First-principles data

Ca0.625La0.375VO3 (Pnma), randomly substituted solid solution
functional: r²SCAN+U
mean sizes of spin moments in atomic spheres (V): 1.03 μB

MnAl0.5Mg0.5Ge (P4/nmm), randomly substituted solid solution
functional: DFT (r2SCAN)
mean sizes of spin moments in atomic spheres (Mn): 3.43 μB

Zn0.75Cu0.25O (P6_3mc), randomly substituted solid solution
functional: DFT (r2SCAN)
mean sizes of spin moments in atomic spheres (Cu): 0.63 μB
mean sizes of spin moments in atomic spheres (O): 0.08 μB

Co21Ga0.5Hf1.5B6 (Fm-3m), randomly substituted solid solution
functional: DFT (r2SCAN)
mean sizes of spin moments in atomic spheres (Co): 1.44 μB
mean sizes of spin moments in atomic spheres (Hf): 0.19 μB
mean sizes of spin moments in atomic spheres (B): 0.09 μB